Simulation summary

- amorphous In71Al22Zn7 oxide: r2SCAN+rVV10 (remark: a learned potential made the glass; this method failed its lab check; its conductivities tend to be low) thermal conductivity at 300 K from Allen-Feldman theory 0.777 W/(m·K), heat diffusivity at 300 K 0.310 mm²/s
- SrSnTeO6 [P312], Sb on Te's site: r2SCAN with HSE06 band edges (remark: further charges may be stable) free-to-bound emission linewidth at 300 K (electron capture in charge state 0) 0.68 eV